First-principles data

Calculations on tetragonal ordered CaHf0.5Zr0.5Sb [P-4m2, No. 115] with r2SCAN+rVV10 yield an E_form of -0.87 eV/atom.
Calculations on tetragonal AlLiCl4 [I-4, No. 82] with time-dependent LDA yield a main EELS peak energy (TDDFT) of 19.8 eV.
With HSE06@PBE, we obtain for cubic ordered K0.25Na0.75Br [Pm-3m, No. 221] a calculated VBM–CBM gap of 5.14 eV.
With GGA-PBE, we obtain for the (11-21) surface of hexagonal Ag3Pt2Cs [P6/mmm, No. 191] a surface energy of 0.39 J/m^2.